Computed values

r2SCAN predicts that SrCaFe₃RuSi₄ (P4/nmm) (remark: the magnetic order is undecided) has a magnetic moment of 0.00 μB per formula unit.
r2SCAN gives Be₃B₂N₄ (P6₃mc) a magnetic moment of 0.00 μB per formula unit.